{"compound": "Pb₄SnTe₅", "space_group": "Immm", "method": "r²SCAN0+SOC", "unit cell volume (Z = 2) [Å³]": 675.8}
{"compound": "IrCoSi₄", "space_group": "R-3m", "method": "DFT (PBE)", "unit cell volume (hexagonal axes, 18 atoms) [Å³]": 255.5, "volume per atom [Å³]": 14.19}
{"compound": "lithium hexafluoroarsenate", "space_group": "Fm-3m", "method": "PET-MAD-S 1.6 (machine-learned potential)", "unit cell volume [Å³]": 422.4, "number of formula units Z": 4}
{"compound": "Y₅Sc₃In₄N₁₂", "space_group": "I-4m2", "method": "r²SCAN+rVV10", "unit cell volume (Z = 2) [Å³]": 631.3, "volume per atom [Å³]": 13.15}
{"compound": "RuRhP", "space_group": "F-43m", "method": "DFT (PBEsol)", "unit cell volume [Å³]": 166.3, "number of atoms in the cell": 12}
{"compound": "Ga₂AlBP₄", "space_group": "Cm", "method": "GFN1-xTB (tight binding)", "unit cell volume [Å³]": 311.9, "number of atoms in the cell": 16}
{"compound": "TiTa₅Be₂B", "space_group": "Fmm2", "method": "r2SCAN meta-GGA", "unit cell volume (72 atoms) [Å³]": 1020}
{"compound": "Sr15Cu8SnO24", "space_group": "P1", "method": "r²SCAN+U", "unit cell volume (48 atoms) [Å³]": 697.4}
{"compound": "Zr2TiN", "space_group": "P63/mmc", "method": "r2SCAN meta-GGA", "unit cell volume (8 atoms) [Å³]": 134.4, "volume per atom [Å³]": 16.80}
{"compound": "AgSbS2", "space_group": "Pnma", "method": "r2SCAN meta-GGA", "unit cell volume [Å³]": 381.0, "number of atoms in the cell": 16, "volume per atom [Å³]": 23.81}
{"compound": "Li2BaSiO4", "space_group": "I-42m", "method": "r²SCAN+rVV10", "unit cell volume (Z = 2) [Å³]": 195.4}
{"compound": "half-Heusler TiRhSb", "space_group": "F-43m", "method": "r²SCAN+rVV10", "unit cell volume [Å³]": 225.5, "number of atoms in the cell": 12}
{"compound": "Ta₈CoSi₃", "space_group": "P422", "method": "r2SCAN meta-GGA", "unit cell volume (12 atoms) [Å³]": 190.7}
{"compound": "YAu2Si2", "space_group": "I4/mmm", "method": "HSE06 hybrid DFT", "unit cell volume (Z = 2) [Å³]": 183.3}
{"compound": "L12 MgAg₃", "method": "DFT (PBEsol)", "unit cell volume [Å³]": 67.88, "number of atoms in the cell": 4}
{"compound": "chalcopyrite CuTlSe₂", "method": "PET-MAD-S 1.6+D3(BJ) (machine-learned potential)", "unit cell volume (Z = 4) [Å³]": 402.7, "volume per atom [Å³]": 25.17}
{"compound": "RbLi2AcF6", "space_group": "P4/mmm", "method": "r2SCAN meta-GGA", "unit cell volume (Z = 1) [Å³]": 126.2, "volume per atom [Å³]": 12.62}
{"compound": "VNi4Ga", "space_group": "P-1", "method": "DFT (PBEsol)", "remark": "doubtful: it relaxed to a cell whose proportions differ from the given one's by over 8%", "unit cell volume (Z = 1) [Å³]": 66.94}
{"compound": "Fe12Co3Ni", "space_group": "Pm-3m", "method": "PET-OMat-S (machine-learned potential)", "unit cell volume [Å³]": 183.9, "number of formula units Z": 1}
{"compound": "IrGa3", "space_group": "P42/mnm", "method": "PET-OMat-S (machine-learned potential)", "unit cell volume (16 atoms) [Å³]": 296.0}
{"compound": "Y₄AsSbBi₂", "space_group": "P2/m", "method": "PET-MAD-S 1.6 (machine-learned potential)", "unit cell volume [Å³]": 234.3, "number of formula units Z": 1}
{"compound": "CsRbTiCl₆", "space_group": "F-43m", "method": "DFT-LDA", "unit cell volume [Å³]": 923.0, "number of atoms in the cell": 36}
{"compound": "Hg₂Zn₃S₂Te₃", "space_group": "Imm2", "method": "DFT (PBEsol)", "unit cell volume [Å³]": 531.9, "number of atoms in the cell": 20}
{"compound": "CuAu-type copper gallium telluride", "method": "mBEEF", "unit cell volume [Å³]": 107.9, "number of atoms in the cell": 4, "volume per atom [Å³]": 26.97}
{"compound": "SrTa4O11", "space_group": "P6322", "method": "HSE06 hybrid DFT", "unit cell volume [Å³]": 417.6, "number of atoms in the cell": 32}
{"compound": "Sc3GaN4", "space_group": "Cmmm", "method": "r2SCAN meta-GGA", "unit cell volume [Å³]": 176.2, "number of atoms in the cell": 16, "volume per atom [Å³]": 11.01}
{"compound": "CdY₂PbO₆", "space_group": "R3", "method": "SCAN+rVV10", "unit cell volume (hexagonal axes) [Å³]": 427.8, "number of atoms in the cell": 30}
{"compound": "W₂MoNi", "space_group": "P4/mmm", "method": "HSE06 hybrid DFT", "unit cell volume (Z = 1) [Å³]": 57.35}
{"compound": "Ru₃O₈", "space_group": "P2₁/c", "method": "r2SCAN meta-GGA", "unit cell volume [Å³]": 235.0, "number of formula units Z": 2}
{"compound": "LuYIr₆B₄", "space_group": "P6/mmm", "method": "RPBE", "unit cell volume (Z = 1) [Å³]": 164.3, "volume per atom [Å³]": 13.69}
{"compound": "MoCo2Ti", "space_group": "I4/mmm", "method": "PET-OMat-S (machine-learned potential)", "unit cell volume (8 atoms) [Å³]": 103.6}
{"compound": "ScTiAl₂O₆", "space_group": "R3", "method": "DFT (PBEsol)", "unit cell volume (hexagonal axes, Z = 3) [Å³]": 289.5, "volume per atom [Å³]": 9.649}